| Formula | Space group | Theory | Mean Bader atomic volume of rubidium [Å3] | Mean Bader atomic volume of silver [Å3] | Mean Bader atomic volume of manganese [Å3] | Mean Bader atomic volume of chlorine [Å3] |
|---|---|---|---|---|---|---|
| RbAg2MnCl6 | P-1 | r2SCAN+U+rVV10 | 28.2 | 17.8 | 11.1 | 29.5 |